Simulation summary

Al2CrO5 [C2/c, #15] was studied in r2SCAN + SOC, where its spin magnetisation equals 0.32 T.